Computed values

[ensemble Monte Carlo (on r²SCAN's valleys corrected by HSE06)] Cu2BeGeS4 in No. 121: percentage fall in electron velocity from its maximum on doubling the field = 8 %, electron vd,max = 0.97 10⁷ cm/s, field required for 90% of maximum electron velocity = 99 kV/cm, μe along the field (Monte Carlo) = 240 cm² V⁻¹ s⁻¹, average energy per electron in an electric field of 100 kV/cm = 0.079 eV, average electron transit velocity for the first 50 nm traveled in a 100 kV/cm field = 0.86 10⁷ cm/s
[ensemble Monte Carlo (on r²SCAN's valleys corrected by HSE06)] defect chalcopyrite ZnGa2S4 in I-4: percentage fall in electron velocity from its maximum on doubling the field = 23 %, electron vd,max = 1.591 10⁷ cm/s, field required for 90% of maximum electron velocity = 65 kV/cm, μe along the field (Monte Carlo) = 360 cm² V⁻¹ s⁻¹, field strength at which the electron drift velocity vd peaks = 89 kV/cm, average energy per electron in an electric field of 100 kV/cm = 0.291 eV